MgCu$_{2}$SiS$_{4}$ (Pmn2$_{1}$), point defect v$_{Cu}$ | a hydrogen-like model (on r2SCAN's band mass) (remark: a hydrogen-like estimate) | acceptor transition level of the defect above the valence band maximum (HSE06): 0.21 eV | deepest defect transition level measured from the nearer of the VBM and CBM (HSE06): 0.21 eV